DFT results

* LiNbO3-type lithium tantalate, +1.6% biaxial strain in the (10-10) plane: GGA-PBEsol strain energy Es 4.796 meV atom⁻¹, direction-averaged in-plane stress σip (positive for tension) 4.493 GPa
* CuZn2F8 (#12): r²SCAN saturation magnetisation μ_0M_s 0.095 T, spin polarization at EF 100 %
* MgZn2(AsO4)2 (P21/c), As vacancy: r2SCAN with HSE06 band edges E_ZPL (hole capture, initial charge -1) 2.60 eV, reorganization energy for hole capture by the q = -1 defect 1.09 eV, mean energy of the phonons coupled to hole capture by a centre of charge -1 49 meV, lower bound on the Huang–Rhys factor S for hole capture in charge state -1 22.3, classical hole capture barrier (q = -1) 0.52 eV, PL peak position for radiative hole capture by the -1 charge state 1.50 eV
* Y2RuO6 (P21/c): r²SCAN TN 20 K, molecular-field ordering temperature 31 K, Weiss constant θ -7.8 K, magnon band width 10 meV, max. magnon speed 4.3 km/s, smallest spin wave velocity 1.9 km/s